crystal & symmetry & case & functional & remark & enthalpy of formation [eV/atom] & experiment \\
\hline
CaLa4Ag5 & P4/mmm & - & r2SCAN & - & -0.26 & - \\
Er2PbC & P63/mmc & - & r2SCAN & - & -0.70 & - \\
TiAg5Hg & Pmma & - & r2SCAN & - & -0.01 & - \\
CsBi2CuS4 & Cmc21 & - & r²SCAN+rVV10 & - & -0.67 & - \\
rocksaline MgMoN2 & - & - & MS2 & - & -0.98 & - \\
Cu5ZnGa2 & P4/mmm & - & r2SCAN & - & -0.09 & - \\
TaSb2 & P4/nmm & - & PBEsol & - & 0.15 & - \\
C17H15IO2S & P-1 & - & r²SCAN+rVV10 & - & -0.08 & - \\
Cd3MgSe2S2 & R3m & 2 + 2 superlattice & r²SCAN+D4 & doubtful: it includes the strain energy of another functional's geometry & -0.97 & - \\
Mo2C & P-3m1 & - & HSE06 & - & -0.08 & Mo2C (phase not stated): formation enthalpy -10.9 kcal/mol, or -0.158 eV/atom (298 K) \\
AgAu7In2Bi2 & C2/m & - & r2SCAN & - & -0.04 & - \\
BaAgP & P63/mmc & - & HSEsol & - & -0.86 & - \\
Mn2Ir4GaAl & P4/mmm & - & PET-OMat-S (machine-learned potential) & - & -0.49 & - \\
LaCo2B2 & I4/mmm & - & OFR2 & - & -0.55 & - \\
YGaH4F2 & I4/mmm & - & HSE06 & doubtful: it includes the strain energy of another functional's geometry & -1.22 & - \\
Rh5Ga2As & Pbam & - & r2SCAN & - & -0.55 & - \\